1. TlGa<sub>3</sub>Te<sub>4</sub>S<sub>4</sub> (No. 1): LAK (remark: doubtful: it includes the strain energy of another functional's geometry) energy of formation -0.1 eV/atom
2. Mo<sub>3</sub>AsP<sub>2</sub> (No. 187): HSE06 hybrid DFT energy of formation -0.6 eV/atom
3. NaTlCO<sub>3</sub> (No. 12): r2SCAN meta-GGA energy of formation -1.5 eV/atom
4. Ti2CoZn2 (I4/mmm): r2SCAN meta-GGA energy of formation -0.2 eV/atom
5. barium bismuth oxide (Ba<sub>7</sub>Bi<sub>3</sub>O<sub>2</sub>) (No. 139): r2SCAN+rVV10 energy of formation -1.7 eV/atom
6. lithium copper oxide (LiCu<sub>6</sub>O<sub>8</sub>) (No. 2): r2SCAN meta-GGA energy of formation -0.8 eV/atom
7. CoWO3(BO3) (No. 147): r2SCAN+U energy of formation -2.0 eV/atom
8. sodium indium tin sulfide (NaInSnS<sub>4</sub>) (No. 82): r2SCAN+rVV10 energy of formation -0.8 eV/atom
9. rubidium gold bromide (Rb<sub>2</sub>AuBr) (No. 63): r2SCAN+rVV10 energy of formation -1.1 eV/atom
10. intermetallic Fe<sub>3</sub>Co (No. 11): r2SCAN meta-GGA energy of formation -0.1 eV/atom
11. intermetallic HfCrIr<sub>2</sub> (No. 10): DFT-LDA (remark: doubtful: it includes the strain energy of another functional's geometry) energy of formation -0.4 eV/atom
12. MgZn3SeSTe2 (No. 5): DFT (PBEsol) energy of formation -0.7 eV/atom
13. titanium niobium silicide (Ti<sub>3</sub>Nb<sub>2</sub>Si<sub>4</sub>) (No. 14): r2SCAN meta-GGA energy of formation -0.8 eV/atom
14. HAsO<sub>3</sub> (arsenenic acid) (No. 14): r2SCAN+rVV10 energy of formation -1.2 eV/atom
15. strontium silver antimonide (SrAg<sub>4</sub>Sb<sub>2</sub>) (No. 166): r2SCAN meta-GGA energy of formation -0.4 eV/atom
16. Si<sub>7</sub>Ge<sub>2</sub>Sn<sub>5</sub> (No. 160): PET-OMat-S (machine-learned potential) energy of formation 0.1 eV/atom
17. AuSn<sub>2</sub>SeS<sub>3</sub> (No. 166): r2SCAN+rVV10 energy of formation -0.3 eV/atom
18. monoclinic Nb<sub>6</sub>C<sub>5</sub>: r2SCAN meta-GGA energy of formation -0.8 eV/atom
19. intermetallic YPt<sub>4</sub>In<sub>2</sub> (No. 139): r2SCAN meta-GGA energy of formation -0.8 eV/atom
20. zinc-blende germanium carbide, NSP calculation: r2SCAN meta-GGA energy of formation 0.4 eV/atom
21. YScCuNi (F-43m): DFT (PBEsol) energy of formation -0.3 eV/atom
22. C<sub>6</sub>H<sub>7</sub>O<sub>3</sub>F (No. 1): r2SCAN+rVV10 energy of formation -0.4 eV/atom
23. willemite-type zinc orthogermanate: DFT (PBEsol) energy of formation -1.6 eV/atom
24. tin zinc selenide (SnZn<sub>4</sub>Se<sub>5</sub>) (No. 119): PET-MAD-S 1.6 (machine-learned potential) energy of formation -0.7 eV/atom
25. carlinite (thallous sulfide): DFT (PBEsol) energy of formation -0.3 eV/atom; vs measured: Tl2S (anti-CdI2 type): formation enthalpy -97 kJ/mol
26. cobalt tin germanide (CoSnGe) (No. 4): r2SCAN meta-GGA energy of formation 0.0 eV/atom
27. Cs<sub>2</sub>B<sub>3</sub>C<sub>13</sub> (No. 65): r2SCAN meta-GGA energy of formation -0.1 eV/atom
28. KCuPO<sub>4</sub>·H<sub>2</sub>O (No. 14): r2SCAN meta-GGA energy of formation -1.7 eV/atom
29. gahnite (zinc aluminate): r2SCAN meta-GGA energy of formation -2.9 eV/atom; vs measured: formation enthalpy -2067 kJ/mol (cubic)
30. barium indium plutonium oxide (Ba<sub>3</sub>In<sub>2</sub>PuO<sub>9</sub>) (No. 164): r2SCAN+U energy of formation -2.7 eV/atom
31. Mg<sub>4</sub>Sn<sub>2</sub>S<sub>3</sub>Te<sub>3</sub> (No. 156): DFT (PBEsol) energy of formation -0.8 eV/atom
32. intermetallic Y<sub>3</sub>RuPt<sub>2</sub> (No. 65): r2SCAN meta-GGA energy of formation -1.0 eV/atom